Simulation summary

## TiNb₂PtCu₆ (P4mm)
AM05 results
cell volume (Z = 1): 133.8 Å³
volume per atom: 13.38 Å³

## ZrSi₃O₈ (Cmmm)
TM results
conventional cell volume: 218.1 Å³
number of atoms in the cell: 24

## manganese(II) metavanadate (C2/m)
DFT-PBEsol results
conventional cell volume: 231.6 Å³
number of atoms in the cell: 18

## Ca₂ScRuO₆ (Fm3̄m)
HSEsol results
remark: not the ground state
cell volume (Z = 4): 476.7 Å³

## Zr₃NiCu₂Al₃ (P6̄2m)
MS2 results
unit cell volume: 145.1 Å³
number of formula units Z: 1

## Be6SiC4 (P-4m2)
DFT (r2SCAN) results
volume of the conventional unit cell: 81.07 Å³
number of formula units Z: 1

## NaCa₃Pd₈ (R3m)
DFT (r2SCAN) results
conventional cell volume (hexagonal axes): 666.7 Å³
number of formula units Z: 3

## YZn₁₁Si (C2/m)
DFT (r2SCAN) results
cell volume V: 394.7 Å³
number of atoms in the cell: 26

## Ge₅HfN₈ (R3̄m)
DFT (r2SCAN) results
unit cell volume (hexagonal axes, 42 atoms): 443.8 Å³

## PdPt₅ZnAl (I2₁2₁2₁)
DFT-PBEsol results
unit cell volume (32 atoms): 463.3 Å³

## CaHgSn (P63mc)
r²SCAN+rVV10 results
unit-cell volume: 155.0 Å³
number of atoms in the cell: 6
volume per atom: 25.84 Å³

## MoAl (R-3m)
MACE-MPA-0 (machine-learned potential) results
cell volume V (hexagonal axes, Z = 3): 92.68 Å³

## CoAgNi (P3m1)
EAM (force field) results
unit cell volume (Z = 1): 40.22 Å³

## CrAg₃ (Pm3̄m)
DFT (LDA) results
volume of the unit cell: 63.25 Å³
number of formula units Z: 1

## Pt4As7Sb (R3)
DFT-PBEsol results
cell volume V (hexagonal axes, 36 atoms): 663.9 Å³

## Cd₃Mn₂O₅ (P1̄)
PBE+U results
conventional cell volume (Z = 1): 128.0 Å³
volume per atom: 12.80 Å³

## Co2NiCu (I4/mmm)
EAM (force field) results
unit cell volume (8 atoms): 89.83 Å³

## In₇Ge₅ (Pmm2)
r²SCAN+SOC results
conventional cell volume: 279.9 Å³
number of atoms in the cell: 12

## PbCdUO₆ (Cmmm)
HSEsol results
unit cell volume (36 atoms): 498.2 Å³
volume per atom: 13.84 Å³

## Ga2AlP3 (P3m1)
PET-MAD-S 1.6 (machine-learned potential) results
cell volume (6 atoms): 122.0 Å³

## Pr₂Te₄O₁₁ (C2/c)
RPBE results
unit cell volume: 1259 Å³
number of atoms in the cell: 68

## B1 lead monosulfide
MS2 results
unit cell volume (8 atoms): 209.3 Å³
volume per atom: 26.16 Å³

## TiTaO₄ (P4̄m2)
DFT-PBEsol results
unit cell volume (6 atoms): 60.29 Å³

## Zr₂GeSiO₈ (Imm2)
SevenNet-l3i5 (machine-learned potential) results
cell volume: 266.5 Å³
number of atoms in the cell: 24

## In₂AlAsSb₂ (C2/m)
PET-MAD-S 1.6 (machine-learned potential) results
unit cell volume (Z = 4): 631.5 Å³

## AuCu3-type LaPb₃
PET-OMat-S (machine-learned potential) results
unit-cell volume: 123.7 Å³
number of formula units Z: 1
volume per atom: 30.92 Å³

## Sb3Se4 (R-3m)
r²SCAN+D3(BJ) results
unit cell volume (hexagonal axes, 21 atoms): 567.5 Å³

## BaIn₄F₁₂ (Im3̄m)
DFT (r2SCAN) results
volume of the conventional unit cell (Z = 2): 644.0 Å³
volume per atom: 18.94 Å³

## V2Cr3Si (P2/m)
DFT (r2SCAN) results
unit cell volume (Z = 5): 370.2 Å³

## TiTaWAl (Pmmm)
PET-MAD-S 1.6 (machine-learned potential) results
unit-cell volume: 65.03 Å³
number of formula units Z: 1

## Ba₂Ge₂AsP₃ (C2)
PBEsol+D3(BJ) results
cell volume V: 400.4 Å³
number of formula units Z: 2
volume per atom: 25.03 Å³

## AuBiF₆ (Fm3̄m)
vdW-DF3-opt1 results
unit cell volume: 649.1 Å³
number of formula units Z: 4